## LTON [I212121, #24]
HSE results
smallest HSE06 direct gap between the first and second conduction bands near the band edge (up to 5 eV): 0.10 eV

## GaZnY2GeAsO2 [R3m, #160]
HSE results
smallest HSE06 direct gap between the first and second conduction bands near the band edge (up to 5 eV): 0.46 eV
limited electron m*_DOS (HSE06): 0.38 mₑ